Simulation summary

## Ga4GeO7 (Pmn21), temperature: 300
Boltzmann equation in PET-MAD, on a structure that the potential relaxed and DFT didn't results
relative coherence contribution to the lattice thermal conductivity at room temperature (BTE, machine-learned potential): 9.77 %
relative contribution of four-phonon processes to the scattering of heat-carrying modes at room temperature, from the Boltzmann transport equation with a machine-learned potential: 20.7 %
MLIP-BTE mean free path Λ50 at 50% thermal conductivity accumulation at room temperature: 19.6 nm
κ_lat (a axis, 300 K, MLIP-BTE): 2.83 W/m-K
lattice thermal conductivity along the b axis at room temperature from the Boltzmann transport equation with a machine-learning potential: 3.46 W/m-K
lattice contribution to the c-axis thermal conductivity at room temperature from Boltzmann transport theory with a machine learning potential (MLP): 3.36 W/m-K

## monoclinic Mo2O11P2 (Pc, no. 7), temperature: 300
Boltzmann equation in PET-MAD, on a structure that the potential relaxed and DFT didn't results
relative coherence contribution to the lattice thermal conductivity at room temperature (BTE, machine-learned potential): 27.29 %
relative contribution of four-phonon processes to the scattering of heat-carrying modes at room temperature, from the Boltzmann transport equation with a machine-learned potential: 24.0 %
MLIP-BTE mean free path Λ50 at 50% thermal conductivity accumulation at room temperature: 3.5 nm
κ_lat (a axis, 300 K, MLIP-BTE): 2.28 W/m-K
lattice thermal conductivity along the b axis at room temperature from the Boltzmann transport equation with a machine-learning potential: 1.26 W/m-K
lattice contribution to the c-axis thermal conductivity at room temperature from Boltzmann transport theory with a machine learning potential (MLP): 1.11 W/m-K

## trigonal Al2Mg2S5 (P-3m1, no. 164), temperature: 300
Boltzmann equation in PET-MAD, on a structure that the potential relaxed and DFT didn't results
relative coherence contribution to the lattice thermal conductivity at room temperature (BTE, machine-learned potential): 1.77 %
relative contribution of four-phonon processes to the scattering of heat-carrying modes at room temperature, from the Boltzmann transport equation with a machine-learned potential: 5.7 %
MLIP-BTE mean free path Λ50 at 50% thermal conductivity accumulation at room temperature: 26.3 nm
κ_lat (a axis, 300 K, MLIP-BTE): 15.05 W/m-K
lattice thermal conductivity along the b axis at room temperature from the Boltzmann transport equation with a machine-learning potential: 15.05 W/m-K
lattice contribution to the c-axis thermal conductivity at room temperature from Boltzmann transport theory with a machine learning potential (MLP): 0.84 W/m-K